With rev-vdW-DF2, we obtain for GeO$_{2}$Sn (P2$_{1}$/m, monoclinic) a unit-cell volume of 131.0 Å³ and a number of formula units Z of 2.
With DFT-r2SCAN, we obtain for MoFeNiRh (I-4m2) a unit-cell volume of 103.0 Å³ and a number of formula units Z of 2.
Calculations on TaSi2C3 (Cm) with PET-OMat-S (machine-learned potential) yield a volume of the unit cell of 302.5 Å³, a number of formula units Z of 4 and a volume per atom of 12.60 Å³.
Calculations on AsF$_{4}$Rb (C2, monoclinic) with SevenNet-l3i5+D3(BJ) (machine-learned potential) yield a volume of the unit cell of 227.5 Å³ and a number of formula units Z of 2.
Calculations on BiO(HCO$_{3}$) (C2/m, monoclinic) with r2SCAN+rVV10 yield a volume of the conventional unit cell of 306.6 Å³, a number of atoms in the cell of 28 and a volume per atom of 10.95 Å³.
Calculations on KLi2SbSe3S (Cm) with PET-MAD-S 1.6 (machine-learned potential) yield a cell volume V of 425.9 Å³, a number of formula units Z of 2 and a volume per atom of 26.62 Å³.
With PBE+D3(BJ), we obtain for AsBrW (P3m1, trigonal) a volume of the conventional unit cell (12 atoms) of 233.2 Å³.
With rev-vdW-DF2, we obtain for Mg5Y3 (I4/mmm) a cell volume of 409.8 Å³ and a number of formula units Z of 2.
Calculations on Al$_{2}$MgO$_{6}$Zr (R32, rhombohedral) with MACE-MPA-0+D3(BJ) (machine-learned potential) yield a unit-cell volume (hexagonal axes) of 284.7 Å³ and a number of formula units Z of 3.
With r2SCAN+U, we obtain for CoInO$_{3}$ (P6$_{3}$mc, hexagonal) a volume of the unit cell (Z = 2) of 112.8 Å³ and a volume per atom of 11.28 Å³.
Calculations on AlAuGaSc (Pmmm, orthorhombic) with DFT-r2SCAN yield a unit cell volume of 68.88 Å³, a number of formula units Z of 1 and a volume per atom of 17.22 Å³.
Calculations on CrRh$_{5}$ (Cmmm, orthorhombic) with DFT-r2SCAN yield a cell volume (Z = 2) of 163.3 Å³ and a volume per atom of 13.61 Å³.
Calculations on La$_{2}$RhTe (P2$_{1}$/m, monoclinic) with r2SCAN+rVV10 yield a unit cell volume of 234.2 Å³ and a number of atoms in the cell of 8.
Calculations on CuAu-ordered AsGa$_{2}$Sb with DFT (LDA) yield a unit cell volume of 99.05 Å³ and a number of formula units Z of 1.
With SevenNet-0 (machine-learned potential), we obtain for ordered CuIn$_{0.5}$Ga$_{0.5}$SeS (Fmm2, orthorhombic) a unit cell volume (32 atoms) of 705.3 Å³.
With DFT-r2SCAN, we obtain for BiMg$_{5}$ (Pmmn, orthorhombic) a cell volume of 285.1 Å³ and a number of atoms in the cell of 12.